Calculated properties

Crystal; Symmetry; Functional; Result
NbPd2Ge3; Pmc21; DFT (r2SCAN); "distance to the convex hull 26 meV atom⁻¹; cohesive energy (E_coh) 4.78 eV atom⁻¹; D(E_F) 0.36 per eV per atom; bare electronic specific heat coefficient γ 5.10 mJ/(mol K²); D_calc 8.83 g/cm^3"
RuPd3In4; P4/mmm; DFT (r2SCAN); "distance to the convex hull 52 meV atom⁻¹; cohesive energy (E_coh) 3.96 eV atom⁻¹; D(E_F) 0.30 per eV per atom; bare electronic specific heat coefficient γ 5.68 mJ/(mol K²); D_calc 10.64 g/cm^3"
rhombohedral Sr2CaPt9; R-3m, no. 166; DFT (r2SCAN); "distance to the convex hull 32 meV atom⁻¹; cohesive energy (E_coh) 5.51 eV atom⁻¹; D(E_F) 0.57 per eV per atom; bare electronic specific heat coefficient γ 16.1 mJ/(mol K²); D_calc 14.35 g/cm^3; formation enthalpy with spin-orbit coupling -0.741 eV atom⁻¹"
orthorhombic MoNiB; Pnma, no. 62; DFT (r2SCAN); "distance to the convex hull 15 meV atom⁻¹; cohesive energy (E_coh) 5.90 eV atom⁻¹; D(E_F) 0.59 per eV per atom; bare electronic specific heat coefficient γ 4.20 mJ/(mol K²); D_calc 8.98 g/cm^3"
monoclinic Cu2PtGa; P2_1/m, no. 11; DFT (r2SCAN); "distance to the convex hull 40 meV atom⁻¹; cohesive energy (E_coh) 4.39 eV atom⁻¹; D(E_F) 0.25 per eV per atom; bare electronic specific heat coefficient γ 2.40 mJ/(mol K²); D_calc 12.25 g/cm^3; formation enthalpy with spin-orbit coupling -0.301 eV atom⁻¹"
monoclinic Pd3InAl; P2_1/m, no. 11; DFT (r2SCAN); "distance to the convex hull 102 meV atom⁻¹; cohesive energy (E_coh) 4.29 eV atom⁻¹; D(E_F) 0.30 per eV per atom; bare electronic specific heat coefficient γ 3.60 mJ/(mol K²); D_calc 9.33 g/cm^3"
rhombohedral CaGa2Sb2; R-3m, no. 166; r²SCAN+rVV10; "distance to the convex hull 14 meV atom⁻¹; cohesive energy (E_coh) 3.32 eV atom⁻¹; D(E_F) 0.04 per eV per atom; bare electronic specific heat coefficient γ 0.45 mJ/(mol K²); D_calc 5.11 g/cm^3; formation enthalpy with spin-orbit coupling -0.543 eV atom⁻¹"
Sc2MgRh3; P-3m1; DFT (r2SCAN); "distance to the convex hull 0.0 meV atom⁻¹; cohesive energy (E_coh) 5.29 eV atom⁻¹; D(E_F) 0.26 per eV per atom; bare electronic specific heat coefficient γ 3.66 mJ/(mol K²); D_calc 7.37 g/cm^3"